First-principles data

1. tetragonal tungsten phosphide (W$_{3}$P) (space group P4/nmm): DFT-r2SCAN unit cell volume 119.7 Å³, number of formula units Z 2, volume per atom 14.96 Å³
2. Ba2V2Se5 (space group I4/mmm): DFT-r2SCAN unit cell volume 612.7 Å³, number of atoms in the cell 18
3. monoclinic thallium indium titanium oxide (TlInTi$_{2}$O$_{7}$) (space group C2): DFT-r2SCAN unit cell volume (Z = 2) 310.6 Å³
4. TiNbAl2 (space group P4/mmm): DFT-r2SCAN unit cell volume (Z = 1) 65.12 Å³, volume per atom 16.28 Å³
5. tetragonal ordered InAs$_{0.2}$Sb$_{0.8}$ (space group I$\bar{4}$): r2SCAN+rVV10 unit cell volume 664.8 Å³, number of atoms in the cell 20, volume per atom 33.24 Å³
6. beta-BeI$_{2}$: rev-vdW-DF2 unit cell volume (Z = 32) 3133 Å³
7. Pb2Sn2SeSTe2 (space group Pm): vdW-DF-cx unit cell volume 234.0 Å³, number of atoms in the cell 8, volume per atom 29.24 Å³
8. Sn2SSe3 (space group P21/m): PET-OMat-S+D3(BJ) (machine-learned potential) unit cell volume 301.0 Å³, number of atoms in the cell 12
9. hexagonal indium titanium nitride (InTi$_{3}$N$_{2}$) (space group P6$_{3}$/mmc): DFT-r2SCAN unit cell volume 152.0 Å³, number of atoms in the cell 12, volume per atom 12.67 Å³
10. tetragonal intermetallic BaIn$_{6}$Al$_{2}$ (space group P4/mmm): DFT-PBEsol unit cell volume 232.6 Å³, number of formula units Z 1, volume per atom 25.84 Å³
11. trigonal F2 O6 P2 Zr1 (space group P$\bar{3}$m1): HSE06+D3 unit cell volume (Z = 1) 154.3 Å³
12. orthorhombic Cd1 Hg2 S1 Se2 (space group Cmc2$_{1}$): Stillinger-Weber (force field) unit cell volume 647.3 Å³, number of formula units Z 4
13. Zn2STe (space group P3m1): Stillinger-Weber (force field) unit cell volume 97.11 Å³, number of formula units Z 1
14. orthorhombic As1 K1 Te3 (space group Immm): MACE-MPA-0 (machine-learned potential) (remark: doubtful: it relaxed to a cell whose proportions differ from the given one's by over 8%) unit cell volume 731.4 Å³, number of formula units Z 4, volume per atom 36.57 Å³
15. tetragonal As1 Li2 N1 Pu1 (space group I4/mcm): DFT-r2SCAN unit cell volume (Z = 4) 312.8 Å³
16. monoclinic O2 P1 (space group Cc): DFT-HSE06 unit cell volume (Z = 8) 357.4 Å³